r²SCAN gives the (100) surface plane of Pd3PtS4 (P4_2/m) (half a plane of Pd termination above Pd and 2 S) an outer atoms move out from slab middle (Pd) of -0.81 Å.
r²SCAN gives the (001) surface plane of monoclinic ZrO2 (P2_1/c) (O termination above O and Zr) an outer atoms move out from slab middle (O) of -0.13 Å.
r2SCAN+rVV10 gives the (010) surface plane of Ag2HgSnSe2S2 (Fmm2) (half a plane of Ag2Se2 termination above HgSnS2) an outer atoms move out from slab middle (Se) of 0.25 Å and an outer atoms move out from slab middle (Ag) of -0.98 Å.
r²SCAN gives the (100) surface plane of La2Al4O9 (Pbam) (La (out of LaAlO2) termination above AlO2 (out of LaAlO2) and 2 O) an outer atoms move out from slab middle (La) of -0.12 Å.
r²SCAN predicts that the (010) surface plane of CoAsS (Pmn2_1) (S termination above Co) has an outer atoms move out from slab middle (S) of -0.02 Å.
r²SCAN gives the (100) surface plane of CdSbS2Br (C2/m) (Sb termination above S) an outer atoms move out from slab middle (Sb) of -0.28 Å.
r²SCAN gives the (010) surface of HgZn3S4 (Pmn21) (ending in HgZnS over S) an outer atoms move out from slab middle (Zn) of -0.56 Å, an outer atoms move out from slab middle (Hg) of -0.48 Å and an outer atoms move out from slab middle (S) of 0.13 Å.
r²SCAN gives the (001) surface plane of Ce2NiGa10 (I4/mmm) (half a plane of Ga termination above Ga and Ce) an outer atoms move out from slab middle (Ga) of -0.79 Å.
r²SCAN predicts that the (001) surface plane of TaWB (Cmcm) (TaWB termination above TaWB) has an outer atoms move out from slab middle (Ta) of -0.08 Å, an outer atoms move out from slab middle (W) of -0.17 Å and an outer atoms move out from slab middle (B) of -0.12 Å.
r²SCAN gives the (111) surface plane of BaIr2Si9 (C2/c) (BaSi termination above 4 Si) an outer atoms move out from slab middle (Ba) of 0.17 Å and an outer atoms move out from slab middle (Si) of -0.77 Å.
r²SCAN predicts that the (10-11) surface plane of Ti3Ru4Zn (R-3m) (half a plane of Zn termination above Ru) has an outer atoms move out from slab middle (Zn) of -0.09 Å.
r²SCAN predicts that the (111) surface plane of CsCl-type LaAg (half a plane of Ag termination above La) has an outer atoms move out from slab middle (Ag) of -0.51 Å.
r2SCAN+rVV10 gives the (110) surface plane of AgNTe2 (Cmmm) (half a plane of Te termination above Ag, pattern: 1 of 2 that end so) an outer atoms move out from slab middle (Te) of 0.42 Å.
r²SCAN gives the (11-20) surface plane of LaTiSbO6 (P312) (2 O termination above O) an outer atoms move out from slab middle (O) of -0.11 Å.
r²SCAN gives the (101) surface plane of SrBiO2Br (Cmcm) (SrBiO2Br termination above SrBiO2Br) an outer atoms move out from slab middle (O) of 0.04 Å, an outer atoms move out from slab middle (Sr) of -0.03 Å, an outer atoms move out from slab middle (Bi) of -0.12 Å and an outer atoms move out from slab middle (Br) of -0.34 Å.
r2SCAN+U predicts that the (001) surface plane of Sr2CoWO6 (P2_1/c) (half a plane of Sr termination above O) has an outer atoms move out from slab middle (Sr) of -0.39 Å.
r²SCAN gives the (111) surface plane of full-Heusler Co2MnGa (half a plane of Mn termination above Co) an outer atoms move out from slab middle (Mn) of -0.03 Å.
r²SCAN gives the (101) surface of SrCr2As2 (I4/mmm) (ending in half a plane of Sr over Cr) an outer atoms move out from slab middle (Sr) of -0.40 Å.
r²SCAN gives the (010) surface plane of Cs2U2O7 (C2/m) (Cs2U2O7 termination above Cs2U2O7) an outer atoms move out from slab middle (Cs) of -0.20 Å and an outer atoms move out from slab middle (U) of -0.08 Å.
r²SCAN gives the (101) surface of NdRh2P2 (P4/nmm) (ending in P over Rh) an outer atoms move out from slab middle (P) of -0.30 Å.
r2SCAN+U gives the (110) surface plane of Ni2TiO4 (Fd-3m) (half a plane of NiO2 termination above NiTiO2) an outer atoms move out from slab middle (O) of -0.29 Å and an outer atoms move out from slab middle (Ni) of -0.31 Å.
r²SCAN gives the (001) surface plane of Cu3Se2 (P-42_1m) (Se termination above Cu) an outer atoms move out from slab middle (Se) of 0.11 Å.
r²SCAN predicts that the (01-15) surface plane of delafossite CuRhO2 (half a plane of RhO2 termination above Cu) has an outer atoms move out from slab middle (O) of -0.08 Å and an outer atoms move out from slab middle (Rh) of -0.09 Å.
r²SCAN predicts that the (100) surface of YB4 (P4/mbm) (ending in YB over B) has an outer atoms move out from slab middle (B) of 0.01 Å and an outer atoms move out from slab middle (Y) of -0.06 Å.